{"compound": "ilmenite-type MnSnO3", "space_group": "R-3", "system": "at 600 K", "method": "r²SCAN+U", "frequency ω at which the normalized cumulative κ_L of 100 nm grains reaches 50% [cm^-1]": 79, "frequency ω at which the normalized cumulative κ_L of 100 nm grains reaches 90% [cm^-1]": 215}
{"compound": "ordered Mg₀.₇₅Hg₀.₂₅Se", "space_group": "P-43m", "system": "antisite magnesium on the mercury sublattice, in the growth that favours it most", "method": "r²SCAN+rVV10 with HSE06 band edges", "formation energy with the Fermi level at midgap [eV]": -0.06}
{"compound": "Ni₉Mn₂Mg", "space_group": "P4/mmm", "method": "DFT-r2SCAN", "net magnetic moment μ [Bohr magnetons per atom]": 0.99}
{"compound": "InPd₃Ba₃ (001) surface", "space_group": "Cmcm", "system": "terminated by a half-occupied layer of BaPd over Ba", "method": "DFT-r2SCAN", "E_vac − E_F [eV]": 2.48}
{"compound": "CsCl-type cesium auride", "space_group": "Pm-3m", "method": "DFT-r2SCAN", "5p-projected electron count per Cs site in the occupied bands": 6.0, "mean energy of the filled cesium 5p states measured from the valence band edge [eV]": -8.68, "5d-projected electron count per Au site in the occupied bands": 9.9, "mean energy of the filled gold 5d states measured from the valence band edge [eV]": -2.25}
{"compound": "SnSe on HfS3", "method": "r²SCAN+rVV10 with HSE06 band edges", "remark": "unreliable, as it has next to no gap", "electron barrier from HfS₃ into SnSe [eV]": 1.39}
{"compound": "TlAgTe3", "space_group": "C2/c", "method": "DFT-r2SCAN", "E_f [eV per atom]": -0.12}
{"compound": "ordered Hg₀.₅Zn₀.₅S", "space_group": "Pna2₁", "method": "DFT-r2SCAN", "stiffness coefficient c44 [GPa]": 20.2, "stiffness coefficient c55 [GPa]": 19.5, "stiffness coefficient c66 [GPa]": 22.8}
{"compound": "AuSr₂O₂I", "space_group": "R-3m", "method": "DFT-PBEsol", "static k value": 8.7}
{"compound": "dimolybdenum nitride", "space_group": "Pmmn", "lab value": "Mo2N (phase not stated): band gap = 0 eV (a metal, no gap)", "method": "DFT-HSE06", "theoretical energy band gap [eV]": 0.00}
{"compound": "ZnBa₂P₂", "space_group": "Cmc2₁", "method": "r²SCAN+rVV10 and r²SCAN", "remark": "signs depend on the cell's orientation", "piezoelectric charge coefficient d15 [pC/N]": -1.8, "piezoelectric charge coefficient d24 [pC/N]": -21.8, "piezoelectric charge coefficient d31 [pC/N]": 0.2, "piezoelectric charge coefficient d32 [pC/N]": -25.3, "piezoelectric charge coefficient d33 [pC/N]": 23.8}
{"compound": "Ag₁₅Sr₂Na₂", "space_group": "R-3m", "method": "DFT-r2SCAN", "width of the photon-energy interval showing hyperbolic behaviour [eV]": 0.00, "chroma √(a*² + b*²)": 4, "color coordinate L*": 93.7, "a*": 0.00, "b* (yellowness/blueness)": 3, "minimum plasma frequency over polarization directions [eV]": 5.53}